DFT results

- Mo5Ge3 (space group I4/mcm), neutral Ge-site vacancy, site 4a at 0 0 0.25, Ge-rich: DFT (r2SCAN) formation energy before geometry optimization 1.57 eV, change in net magnetic moment 0.0 μ_B
- Y15LaO24 (space group C2): DFT (r2SCAN) (remark: signs depend on the cell's orientation) piezoelectric stress coefficient e14 0.00 C/m², piezoelectric stress coefficient e16 0.06 C/m², piezoelectric stress coefficient e21 0.08 C/m², piezoelectric stress coefficient e22 0.07 C/m², piezoelectric stress coefficient e23 0.04 C/m², piezoelectric stress coefficient e25 0.00 C/m²